Task: estimate the DFT (r2SCAN) result for O substituting for Cl in K2SCl6 (Fm-3m) (1 in 24).
Answer: substitutional energy -0.3 eV

Q: What does DFT (PBEsol) give for N substituting for O in Rb2IrO2F4 (C2/m) (1 in 8)?
A: The substitutional energy is 2.7 eV.

Q: What does SCAN give for the point defect Pb_Al in NiAs-type AlAs (#194) (1/18 substitution) (remark: doubtful: it includes the strain energy of another functional's geometry)?
A: The substitutional energy is 2.0 eV.

Q: What does DFT (LDA) give for the point defect Ge_P (site 1 of 3) in In6N2P3As (#156) (1/9 substitution) (remark: doubtful: it includes the strain energy of another functional's geometry)?
A: The substitutional energy is 1.3 eV.

Task: estimate the r2SCAN+D3(BJ) result for the point defect S_I (site 1 of 2) in H2I3 (#43) (1/18 substitution) (remark: doubtful: it includes the strain energy of another functional's geometry).
Answer: substitutional energy 1.2 eV

Q: What does r2SCAN+rVV10+SOC give for Te substituting for S (next to 2 Mo and 1 V) in ZrMo2VS8 (Pmm2) (1 in 16)?
A: The substitutional energy is 0.9 eV.

Q: What does r2SCAN+rVV10 give for the point defect La_Sr in Bi6CaSr (#123) (1/4 substitution) (remark: doubtful)?
A: The substitutional energy is -0.5 eV.

Task: estimate the vdW-DF3-opt2 result for the point defect Sb_As (6-fold site) in ZnCaSrAs2 (#36) (1/12 substitution) (remark: doubtful: it includes the strain energy of another functional's geometry).
Answer: substitutional energy 0.5 eV

Task: estimate the vdW-DF-cx result for the point defect Fe_Mn (4-fold site) in NiMn5S8 (#119) (1/10 substitution) (remark: doubtful: it includes the strain energy of another functional's geometry).
Answer: substitutional energy 0.1 eV

Task: estimate the DFT (PBEsol) result for the point defect Sn_Al in Al2SrS4 (#66) (1/12 substitution).
Answer: substitutional energy 2.9 eV

Q: What does r2SCAN+D3(BJ)-ATM give for Ta substituting for Zr in ZrPdSi (Pnma) (1 in 8)?
A: The substitutional energy is 1.3 eV.

Task: estimate the r2SCAN+D3(BJ)-ATM result for the point defect Cd_Se (site 2 of 3) in HfSe3 (#11) (1/24 substitution).
Answer: substitutional energy 0.1 eV

Task: estimate the DFT (LDA) result for the point defect Ag_In (site 2 of 3) in In4Zn3La2Mg (#21) (1/12 substitution) (remark: doubtful: it includes the strain energy of another functional's geometry).
Answer: substitutional energy 0.3 eV

Task: estimate the MACE-MPA-0 (machine-learned potential) result for O substituting for S in Cu2ZnSnS4 (I-4) (1 in 16).
Answer: substitutional energy -0.8 eV

Q: What does PET-OMAD-S (machine-learned potential) give for the point defect Bi_Te (site 3 of 4) in Mo3TaS4Te4 (#6) (1/8 substitution) (remark: doubtful: it includes the strain energy of another functional's geometry)?
A: The substitutional energy is 1.1 eV.

Q: What does DFT (r2SCAN) give for the point defect P_N (site 6 of 6) in NbZr4HfN6 (#156) (1/18 substitution)?
A: The substitutional energy is 2.5 eV.

Q: What does r2SCAN+SOC give for the point defect Nb_Ta (site 3 of 3) in Mo3Ta5 (#12) (1/15 substitution) (remark: doubtful: it includes the strain energy of another functional's geometry)?
A: The substitutional energy is 0.1 eV.

Task: estimate the SevenNet-l3i5 (machine-learned potential) result for Ga substituting for Pt in PtPd3 (P-6m2) (1 in 9).
Answer: substitutional energy -1.8 eV

Task: estimate the rev-vdW-DF2 result for the point defect Ag_Mg in Zn2CdMgSe4 (#121) (1/5 substitution) (remark: doubtful: it includes the strain energy of another functional's geometry).
Answer: substitutional energy 3.2 eV

Task: estimate the DFT (LDA) result for Ge substituting for Ga in Mg9InGa2 (P4/mmm) (1 in 8) (remark: doubtful: it includes the strain energy of another functional's geometry).
Answer: substitutional energy 0.0 eV

Q: What does r2SCAN+D3(BJ) give for Zr substituting for Ta in HfTa2Nb2C5 (R-3m) (1 in 8)?
A: The substitutional energy is -0.8 eV.

Task: estimate the SevenNet-l3i5 (machine-learned potential) result for the point defect Bi_W in orthorhombic WP2 (1/12 substitution).
Answer: substitutional energy 4.0 eV

Q: What does DFT (PBEsol) give for Sb substituting for Fe in B2 CoFe (Pm-3m) (1 in 16)?
A: The substitutional energy is 0.6 eV.

Task: estimate the AM05 result for the point defect Cd_In in InCu3BaS4 (#40) (1/4 substitution) (remark: doubtful: it includes the strain energy of another functional's geometry).
Answer: substitutional energy 0.4 eV